- NaYSiS4 in P21: DFT (r2SCAN) me* (DOS) 2.2 m_0, effective density of states for electrons at T = 300 K 8e+19 cm^-3, CB1–CB2 separation 0.33 eV, hole effective mass mh* 1.9 m_0, valence-band density-of-states effective mass 3.4 m_0, effective density of states at the valence band edge at 300 K 1.6e+20 cm^-3
- Ge3O9RbTa in P-6c2: DFT (r2SCAN) me* (DOS) 0.60 m_0, effective density of states for electrons at T = 300 K 1.2e+19 cm^-3, CB1–CB2 separation 0.54 eV, hole effective mass mh* 3.5 m_0, valence-band density-of-states effective mass 8.6 m_0, effective density of states at the valence band edge at 300 K 6.3e+20 cm^-3
- CoMg14NiO16 in P4/mmm: r²SCAN+U me* (DOS) 21 m_0, effective density of states for electrons at T = 300 K 2.4e+21 cm^-3, energy distance to the next-lowest conduction band with the same spin orientation 0.36 eV, hole effective mass mh* 15 m_0, valence-band density-of-states effective mass 14 m_0, effective density of states at the valence band edge at 300 K 1.3e+21 cm^-3
- LiMgPS4 in I-4: DFT (r2SCAN) me* (DOS) 0.93 m_0, effective density of states for electrons at T = 300 K 2.3e+19 cm^-3, CB1–CB2 separation 1.26 eV, hole effective mass mh* 1.9 m_0, valence-band density-of-states effective mass 3.1 m_0, effective density of states at the valence band edge at 300 K 1.4e+20 cm^-3
- Cs5GeAs3 in Pnma: r²SCAN+rVV10 me* (DOS) 2.2 m_0, effective density of states for electrons at T = 300 K 8.1e+19 cm^-3, CB1–CB2 separation 0.00 eV, hole effective mass mh* 3.4 m_0, valence-band density-of-states effective mass 3.9 m_0, effective density of states at the valence band edge at 300 K 1.9e+20 cm^-3
- LiZnAsO4·H2O in Pna21: DFT (r2SCAN) me* (DOS) 0.48 m_0, effective density of states for electrons at T = 300 K 8.4e+18 cm^-3, CB1–CB2 separation 1.19 eV, hole effective mass mh* 9.1 m_0, valence-band density-of-states effective mass 10 m_0, effective density of states at the valence band edge at 300 K 8.2e+20 cm^-3
- Cs2Pr2Te6Th in C2/m: r²SCAN+rVV10 me* (DOS) 1.4 m_0, effective density of states for electrons at T = 300 K 4e+19 cm^-3, CB1–CB2 separation 0.15 eV, hole effective mass mh* 0.79 m_0, valence-band density-of-states effective mass 1.8 m_0, effective density of states at the valence band edge at 300 K 5.9e+19 cm^-3
- F6MnRb4 in R-3c: r²SCAN+U me* (DOS) 0.32 m_0, effective density of states for electrons at T = 300 K 4.6e+18 cm^-3, energy distance to the next-lowest conduction band with the same spin orientation 1.56 eV, separation between Ec↑ and Ec↓ 0.17 eV, valence-band density-of-states effective mass 23 m_0, effective density of states at the valence band edge at 300 K 2.7e+21 cm^-3
- NaZnFe2(PO4)3 in P212121: r²SCAN+U me* (DOS) 14 m_0, effective density of states for electrons at T = 300 K 1.4e+21 cm^-3, energy distance to the next-lowest conduction band with the same spin orientation 0.00 eV, separation between Ec↑ and Ec↓ 0.15 eV, hole effective mass mh* 19 m_0, valence-band density-of-states effective mass 13 m_0
- Se4Sn2U in Pbam: r²SCAN+rVV10 me* (DOS) 1.5 m_0, effective density of states for electrons at T = 300 K 4.4e+19 cm^-3, energy distance to the next-lowest conduction band with the same spin orientation 0.10 eV, separation between Ec↑ and Ec↓ 0.48 eV, hole effective mass mh* 2.2 m_0, valence-band density-of-states effective mass 4.4 m_0
- K3Tb2ErO6 in C2/m: DFT (r2SCAN) me* (DOS) 1.5 m_0, effective density of states for electrons at T = 300 K 4.5e+19 cm^-3, CB1–CB2 separation 0.75 eV
- LaBiO3 in Pnma: DFT (r2SCAN) me* (DOS) 3.3 m_0, effective density of states for electrons at T = 300 K 1.5e+20 cm^-3, CB1–CB2 separation 0.00 eV, hole effective mass mh* 1.3 m_0, valence-band density-of-states effective mass 1.3 m_0, effective density of states at the valence band edge at 300 K 3.9e+19 cm^-3